| formula | symmetry | functional | result |
|---|---|---|---|
| ZnTiB$_{2}$O$_{6}$ | C2/c | r²SCAN | unit-cell volume (Z = 4) 352.0 Å³; volume per atom 8.800 Å³ |
| KBiZr$_{2}$O$_{6}$ | P4/mmm | SevenNet-l3i5 (machine-learned potential) | cell volume V 145.5 Å³; number of atoms in the cell 10 |
| Mn$_{4}$Al$_{11}$ | P-1 | r²SCAN | unit cell volume (Z = 1) 213.5 Å³ |
| InGaN$_{2}$ | P-4m2 | RPBE | unit cell volume 57.08 Å³; number of formula units Z 1 |